We ran r2SCAN with HSE06 band edges on Si replacing As (SiAs) in TaRuAs (F-43m, no. 216) (at the chemical potential limit most favorable to the defect) and found that its formation energy ΔEf with the Fermi level at the center of the bandgap is 0.63 eV. We ran r2SCAN with HSE06 band edges on Ge on Zn's site in ilmenite-type ZnGeO3 (R-3) (in the growth that favours it most) and found that its formation energy ΔEf with the Fermi level at the center of the bandgap is -0.81 eV. When Li replacing Ca (LiCa) in orthorhombic calcium titanium oxide (Pnma, no. 62) (at the chemical potential limit most favorable to the defect) is calculated with r2SCAN with HSE06 band edges (remark: further charges may be stable; By its imaginary polar vibration the perfect crystal would distort at 0 K, and these numbers are for the undistorted form), the formation energy ΔEf with the Fermi level at the center of the bandgap is 0.78 eV. We ran r2SCAN with HSE06 band edges on Tb replacing Ca (TbCa) in calcium magnesium silicide (Pnma, no. 62) (at the chemical potential limit most favorable to the defect) and found that its formation energy ΔEf with the Fermi level at the center of the bandgap is 0.36 eV.